Computed values

CuSiZr (space group P4/nmm, no. 129) was studied in r²SCAN, where its avg. Bader charge (Zr) equals 1.40 e, its avg. Bader charge (Cu) equals -0.30 e and its avg. Bader charge (Si) equals -1.10 e.
Within r2SCAN+rVV10, Cd5Te4S (space group R3m) is found to have an avg. Bader charge (Cd) of 0.67 e, an avg. Bader charge (Te) of -0.60 e and an avg. Bader charge (S) of -0.94 e.
Within r²SCAN, Pd8PtIn2 (space group C2/m) is found to have an avg. Bader charge (Pd) of -0.17 e, an avg. Bader charge (Pt) of -0.27 e and an avg. Bader charge (In) of 0.81 e.
Within r2SCAN+rVV10, C8H11BF4N6O2 (space group P-1) is found to have an avg. Bader charge (C) of 0.91 e, an avg. Bader charge (H) of 0.39 e, an avg. Bader charge (B) of 2.52 e, an avg. Bader charge (O) of -1.27 e, an avg. Bader charge (N) of -1.34 e and an avg. Bader charge (F) of -0.86 e.
BaBiF₂Sr (space group I4mm, no. 107) was studied in r2SCAN+rVV10, where its avg. Bader charge (Ba) equals 1.49 e, its avg. Bader charge (Sr) equals 1.58 e, its avg. Bader charge (Bi) equals -1.33 e and its avg. Bader charge (F) equals -0.87 e.
Within r2SCAN+rVV10, RbAsTe2 (space group P1) is found to have an avg. Bader charge (Rb) of 0.82 e, an avg. Bader charge (As) of 0.03 e and an avg. Bader charge (Te) of -0.42 e.
Within r²SCAN, Mn2CoPd (space group P4/mmm) is found to have an avg. Bader charge (Mn) of 0.63 e, an avg. Bader charge (Co) of -0.48 e and an avg. Bader charge (Pd) of -0.77 e.
CuSeO4 (space group Pnma) was studied in r²SCAN, where its avg. Bader charge (Cu) equals 1.34 e, its avg. Bader charge (Se) equals 2.97 e and its avg. Bader charge (O) equals -1.08 e.
Within r²SCAN, Mo3Se2S2 (space group P1) is found to have an avg. Bader charge (Mo) of 0.99 e, an avg. Bader charge (Se) of -0.62 e and an avg. Bader charge (S) of -0.86 e.
hexagonal K₃Sb was studied in r2SCAN+rVV10, where its avg. Bader charge (K) equals 0.70 e and its avg. Bader charge (Sb) equals -2.11 e.
Within r2SCAN+rVV10, CsAcCdTe3 (space group Cmcm) is found to have an avg. Bader charge (Cs) of 0.79 e, an avg. Bader charge (Cd) of 0.48 e, an avg. Bader charge (Ac) of 1.91 e and an avg. Bader charge (Te) of -1.06 e.
Within r²SCAN, Ca₅In₆Sc (space group Immm, no. 71) is found to have an avg. Bader charge (Ca) of 1.30 e, an avg. Bader charge (Sc) of 1.37 e and an avg. Bader charge (In) of -1.31 e.
NbPdAl2 (space group P4/mmm) was studied in r²SCAN, where its avg. Bader charge (Nb) equals 0.06 e, its avg. Bader charge (Pd) equals -1.86 e and its avg. Bader charge (Al) equals 0.90 e.
Within r²SCAN, Sc₆Se₃Si₂Te (space group C2/m, no. 12) is found to have an avg. Bader charge (Sc) of 1.60 e, an avg. Bader charge (Si) of -1.97 e, an avg. Bader charge (Te) of -1.33 e and an avg. Bader charge (Se) of -1.45 e.
Mo₄Nb₅Ti₂ (space group C2/m, no. 12) was studied in r²SCAN, where its avg. Bader charge (Ti) equals 1.09 e, its avg. Bader charge (Nb) equals 0.25 e and its avg. Bader charge (Mo) equals -0.85 e.
Within r2SCAN+rVV10, Ba3SbO (space group Pm-3m) is found to have an avg. Bader charge (Ba) of 1.16 e, an avg. Bader charge (Sb) of -1.98 e and an avg. Bader charge (O) of -1.50 e.
Within r²SCAN, InPd₃Sb₂ (space group Cmcm, no. 63) is found to have an avg. Bader charge (Pd) of -0.49 e, an avg. Bader charge (In) of 0.67 e and an avg. Bader charge (Sb) of 0.39 e.
Within r²SCAN, As₃H₂NaO₁₂Zn₃ (space group C2/c, no. 15) is found to have an avg. Bader charge (Na) of 0.89 e, an avg. Bader charge (Zn) of 1.44 e, an avg. Bader charge (H) of 0.67 e, an avg. Bader charge (As) of 2.84 e and an avg. Bader charge (O) of -1.26 e.
TlWF6 (space group P-1) was studied in r2SCAN+U, where its avg. Bader charge (Tl) equals 0.95 e, its avg. Bader charge (W) equals 3.19 e and its avg. Bader charge (F) equals -0.69 e.
Ca2ZnGa3 (space group Cm) was studied in r²SCAN, where its avg. Bader charge (Ca) equals 1.34 e, its avg. Bader charge (Zn) equals -0.50 e and its avg. Bader charge (Ga) equals -0.73 e.
Within r2SCAN+rVV10, YNiTe2 (space group P2/m) is found to have an avg. Bader charge (Y) of 1.76 e, an avg. Bader charge (Ni) of -0.03 e and an avg. Bader charge (Te) of -0.86 e.
Bi₂CrInO₆ (space group P2₁/c, no. 14) was studied in r2SCAN+U, where its avg. Bader charge (Bi) equals 1.94 e, its avg. Bader charge (In) equals 1.95 e, its avg. Bader charge (Cr) equals 1.88 e and its avg. Bader charge (O) equals -1.28 e.
Within r²SCAN, Ga₂Ge₂Sr₃ (space group C2/m, no. 12) is found to have an avg. Bader charge (Sr) of 1.34 e, an avg. Bader charge (Ga) of -0.70 e and an avg. Bader charge (Ge) of -1.31 e.
Within r²SCAN, Ag₃CuLa₂ (space group Fmmm, no. 69) is found to have an avg. Bader charge (La) of 1.48 e, an avg. Bader charge (Cu) of -0.57 e and an avg. Bader charge (Ag) of -0.80 e.
Within r2SCAN+rVV10, PdZr2Se6 (space group C2/m) is found to have an avg. Bader charge (Pd) of 0.06 e, an avg. Bader charge (Zr) of 1.92 e and an avg. Bader charge (Se) of -0.65 e.
Within r²SCAN, CuNiZn₂ (space group P4/mmm, no. 123) is found to have an avg. Bader charge (Ni) of -0.24 e, an avg. Bader charge (Cu) of -0.14 e and an avg. Bader charge (Zn) of 0.19 e.
Within r²SCAN, Ba₂Pt₃Sn₅ (space group Ibam, no. 72) is found to have an avg. Bader charge (Ba) of 1.27 e, an avg. Bader charge (Pt) of -1.25 e and an avg. Bader charge (Sn) of 0.24 e.
InRh₂Ta (space group I4/mmm, no. 139) was studied in r²SCAN, where its avg. Bader charge (Rh) equals -0.90 e, its avg. Bader charge (Ta) equals 1.39 e and its avg. Bader charge (In) equals 0.42 e.
Within r²SCAN, Cu₂GaMnS₄ (space group I-42m, no. 121) is found to have an avg. Bader charge (Cu) of 0.60 e, an avg. Bader charge (Mn) of 1.23 e, an avg. Bader charge (Ga) of 1.30 e and an avg. Bader charge (S) of -0.93 e.
Within r²SCAN, Pd₅Pt₂Ti₅ (space group C2/m, no. 12) is found to have an avg. Bader charge (Ti) of 1.30 e, an avg. Bader charge (Pd) of -0.85 e and an avg. Bader charge (Pt) of -1.11 e.
Fr2V3O8 (space group P4bm) was studied in r2SCAN+U, where its avg. Bader charge (Fr) equals 0.92 e, its avg. Bader charge (V) equals 2.23 e and its avg. Bader charge (O) equals -1.06 e.
Cu₃O₆Se (space group Cmcm, no. 63) was studied in r2SCAN+U, where its avg. Bader charge (Cu) equals 1.23 e, its avg. Bader charge (Se) equals 2.96 e and its avg. Bader charge (O) equals -1.11 e.